Simulation summary

r2SCAN+rVV10 gives Pm-3m AuZn(110) on I4mm BaSrTi2O6(100) [perovskite (110)] (remark: this method failed a lab check: work of separation) a work of separation of 1.24 J/m².
r2SCAN+rVV10 predicts that Bi3Se4(0001)/La2SiO5(100) (remark: this method failed a lab check: work of separation) has a work of separation of 0.36 J/m².
r2SCAN+rVV10 predicts that Cr2AlC(0001)/La2O2Se(01-11) (remark: this method failed a lab check: work of separation) has a work of separation of 1.71 J/m².
r2SCAN+rVV10 gives Pnma NdScO3(100) on R-3m SrCN2(01-12) a work of separation of 1.22 J/m², a shortest distance across of 2.42 Å and an interface dipole of 0.58 eV.
r2SCAN+rVV10 predicts that Nb4AlC3(0001)/InGaP2(112) [zincblende (110)] (remark: this method failed a lab check: work of separation) has a work of separation of 3.10 J/m².
r2SCAN+rVV10 gives I4/mmm Ba2SnO4(001) on R-3m Ba3Nb2O8(01-12) a work of separation of 0.573 J/m², a shortest distance across of 2.57 Å and an interface dipole of -0.424 eV.
r2SCAN+rVV10 gives TiO2(112) [I4_1/amd]/orthorhombic CaSnO3(010) a work of separation of 1.91 J/m², a shortest distance across of 2.00 Å and an interface dipole of 1.42 eV.
r2SCAN+rVV10 gives Pt(100)/Sr3Sn2O7(100) (remark: this method failed a lab check: work of separation) a work of separation of 1.30 J/m².
r2SCAN+rVV10 gives I4/mmm NbGa3(001) on Fm-3m Mg2Si(111) (remark: this method failed a lab check: work of separation) a work of separation of 1.38 J/m².
r2SCAN+rVV10 predicts that TiAl3(112)/NiS(11-20) has a work of separation of 2.63 J/m², a shortest distance across of 2.25 Å and a contact potential of -1.50 eV.
r2SCAN+rVV10 predicts that P-3m1 CaMg2N2(0001) on I41/amd LuVO4(100) has a work of separation of 0.843 J/m², a shortest distance across of 1.97 Å and an interface dipole of -1.37 eV.
r2SCAN+rVV10 gives LaOF(101)/InSe(0001) [P-6m2] a work of separation of 0.379 J/m², a shortest distance across of 3.38 Å and an interface dipole of 0.155 eV.
r2SCAN+rVV10 predicts that Cmcm CrB(111) on F-43m GaP(110) (remark: this method failed a lab check: work of separation) has a work of separation of 1.95 J/m².
r2SCAN+rVV10 predicts that CaS(100)/AlAs(100) has a work of separation of 0.946 J/m², a shortest distance across of 2.38 Å and an interface dipole of -1.97 eV.
r2SCAN+rVV10 predicts that Cmc21 K2S3(010) on C2/c BiVO4(010) has a work of separation of 0.654 J/m², a shortest distance across of 2.63 Å and an interface dipole of -0.986 eV.
r2SCAN+rVV10 predicts that Ni3Sn4(001)/TiAl3(001) has a work of separation of 2.81 J/m², a shortest distance across of 2.34 Å and a contact potential of 0.08 eV.